Simulation summary

Task: estimate the r²SCAN result for LiMgMn2GeAs (space group P4mm, No. 99).
Answer: cell volume V 104.2 Å³ and number of formula units Z 1

Q: What does PET-OMat-S (machine-learned potential) give for TaNi5 (space group Cmmm, No. 65)?
A: The unit cell volume is 141.6 Å³ and the number of formula units Z is 2.

Task: estimate the r²SCAN result for LaOCl (space group R-3m, No. 166).
Answer: unit-cell volume (hexagonal axes, Z = 6) 422.5 Å³

Q: What does SevenNet-0 (machine-learned potential) give for ordered Sr0.75Ca0.25Br2 (space group I4/mmm, No. 139)?
A: The unit-cell volume (24 atoms) is 808.4 Å³.

Task: estimate the r²SCAN result for RhTi3V4S14 (space group P3, No. 143).
Answer: cell volume (22 atoms) 402.6 Å³

Task: estimate the r²SCAN result for rhombohedral Sb.
Answer: unit cell volume (hexagonal axes) 188.9 Å³ and number of atoms in the cell 6

Task: estimate the r²SCAN result for CN (space group F-43m, No. 216).
Answer: volume of the conventional unit cell 50.23 Å³ and number of formula units Z 4

Task: estimate the MACE-MPA-0+D3(BJ) (machine-learned potential) result for CO2 (space group P42/mnm, No. 136) (remark: doubtful: it relaxed to a cell whose proportions differ from the given one's by over 8%).
Answer: cell volume V 102.5 Å³, number of formula units Z 2 and volume per atom 17.08 Å³

Task: estimate the PBEsol result for ScAu2 (space group I4/mmm, No. 139).
Answer: unit-cell volume 107.0 Å³ and number of formula units Z 2

Task: estimate the rVV10 result for InGa2As3 (space group I-4m2).
Answer: cell volume V 312.5 Å³ and number of atoms in the cell 12

Task: estimate the PBEsol result for Li4Zn2SiGeO8 (space group Pm, No. 6).
Answer: unit cell volume 166.6 Å³ and number of atoms in the cell 16

Q: What does r2SCAN+U give for MnO (space group Pa-3, No. 205)?
A: The volume of the conventional unit cell is 192.6 Å³ and the number of atoms in the cell is 16.